Computed values

Compound; Symmetry; Case; Method; Remark; Result
V-Ir-Pt compound V5IrPt4; P4/mmm, #123; -; r²SCAN; -; "C11 479 GPa; C12 36.7 GPa; C13 157 GPa; C33 415 GPa; C44 159 GPa; C66 70.6 GPa"
Mg-Zr-Ir compound MgZr2Ir2; P4/mbm, #127; -; r²SCAN; -; "magnitude of the Zr quadrupole coupling constant 30.7 MHz; position of the highest-frequency peak in the zirconium NQR spectrum 8.81 MHz"
LiCaMoF6; P42nm; -; r2SCAN+U; -; "average Bader charge of Li 0.93 e; average Bader charge of Ca 1.69 e; average Bader charge of Mo 2.17 e; average Bader charge of F -0.80 e"
Dy-Ni-Al compound Dy3Ni6Al2; Im-3m, #229; -; r²SCAN; -; "Dy 5d projected DOS at the Fermi level (states/eV per Dy atom) 0.67; Ni 3d projected DOS at the Fermi level (states/eV per Ni atom) 0.35; Al 3p projected DOS at the Fermi level (states/eV per Al atom) 0.54"
SnGeS3; P21/c; (110) surface, ending in Sn over S; r2SCAN+rVV10; -; surface formation energy 0.23 J/m²
lithium aluminum oxide Li12Al13O26; P1, #1; -; r²SCAN; the magnetic order is undecided; "maximum on-site magnetic moment 0.44 Bohr magnetons; magnetization 0.03 T; E(lowest non-FM order) − E(FM) 0.0 meV per magnetic atom"
Cu-In-Sn compound Cu2InSn; Amm2, #38; -; r²SCAN; -; "interband ε_2 at 0.5 eV 77; interband ε_2 at 0.75 eV 76; interband ε_2 at 1 eV 41; interband ε_2 at 1.25 eV 27; interband ε_2 at 1.5 eV 24; interband ε_2 at 2 eV 24"
Ag2BeSiS4; I-4; Be vacancy; HSE06; further charges may be stable; "transition level ε(2+/0) measured from the VBM 0.28 eV; transition level ε(2+/0) measured down from the CBM 3.10 eV; transition level ε(0/-) measured from the VBM 0.59 eV; transition level ε(0/-) measured down from the CBM 2.79 eV; transition level ε(-/2-) measured from the VBM 0.91 eV; transition level ε(-/2-) measured down from the CBM 2.47 eV"
Ga3BP4; R3m, #160; +2% [0001] uniaxial strain; r²SCAN; doubtful; "average high-frequency dielectric constant 9.657; static refractive index n(0) averaged over directions 3.108"
C5H12CuIN2S; P-1; -; r2SCAN+rVV10; -; "shear modulus μ 8.0 GPa; modulus of elasticity in tension 20.4 GPa; Poisson's ratio 0.28; volumetric mass density 2.24 g/cc; K 14.5 GPa; elastic anisotropy index Aᵁ 1.1"
Ag2GaBSe2S2; C2, #5; -; mBEEF; -; volume 20.6 Å³/atom
NdThSb2; I41/amd; -; r2SCAN+rVV10; 4f moments left out; magnetization M 0.00 μB/atom
Sc-Mg-Au-Ga compound ScMgAu2Ga2; P-3m1, #164; -; r²SCAN; metallic, and in good metals electrons carry most of the heat; "bulk-to-shear modulus ratio 2.36; compressional wave velocity 3.93 km s⁻¹; shear-wave speed c_s 2.04 km s⁻¹; average acoustic velocity 2.29 km s⁻¹; T_Debye 260 K; κ_ph,min 0.65 W/m-K"
ordered Mg0.5Hg0.5S; Cm, #8; -; r²SCAN; -; "minimum optical phonon frequency ω_min at the Γ point (imaginary modes negative) 58.25 1/cm; Tr(κ_L)/3 at 300 K 3.103 W/m-K; average κ_L at 300 K (isotopically pure) 3.122 W/m-K"
La8GeSb3Te4; R-3m, #166; -; r2SCAN+rVV10; -; density of electronic states at ε_F 0.42 per eV per atom
niobium gallium carbide Nb3GaC; Cmcm, #63; isolated Cu solute atom; r²SCAN; it replaces Ga; "heat of solution ΔH_sol at the solubility limit 0.20 eV; volume change -1.8 Å³ per solute atom"
ordered Hf0.5Zr0.5PdAgIn; P-4m2, #115; -; r²SCAN; -; "EFG V_zz (Ag) -0.40 ×10²¹ V/m²; electric field gradient asymmetry η at the silver nucleus 0.00"
CdMnSe2; R3m; -; r²SCAN; "not the ground state; without LO-TO splitting"; maximum zone-center phonon frequency (no LO-TO splitting) 215 1/cm
BaAl2O(BO3)2; R32; interstitial O; r2SCAN with HSE06 band edges; -; "zero-phonon energy for electron capture at a centre of charge 0 3.32 eV; reorganization energy for electron capture by the q = 0 defect 3.57 eV"
LaHIBr; R3m, #160; -; r2SCAN+rVV10; -; calculated lowest direct bandgap including spin-orbit interaction 3.47 eV
InSiP3; Pnma, #62; silicon vacancy, Δμ at the growth limit of lowest defect ΔH_f; r2SCAN with HSE06 band edges; further charges may be stable; defect formation enthalpy with the Fermi energy at midgap 1.33 eV
rutile GeO2; P42/mnm; As on Ge's site next to Si on Ge's site; PBE0; -; transition level ε(+/-) measured from the VBM 3.90 eV
HgZnGeS4(114) slab; I-4, #82; -; r²SCAN; -; surface formation energy 0.53 J/m²
yttrium bismuth selenide YBiSe3; P21/m, #11; substitutional fluorine impurity at the selenium site, at (0.98, 0.25, 0.66) on a 2e lattice site; r2SCAN+rVV10 with HSE06 band edges; further charges may be stable; "zero-phonon line for hole capture in charge state 0 1.48 eV; Franck-Condon shift d_FC for capture of a hole by a center of charge 0 0.68 eV; avg. phonon energy (h⁺ capture at q = 0) 14 meV; lower-bound Huang-Rhys factor for capture of a hole by the defect with charge 0 50.1; classical hole capture barrier (q = 0) 0.23 eV; photoluminescence peak energy for radiative recombination of a valence-band hole with the defect in charge state 0 0.80 eV"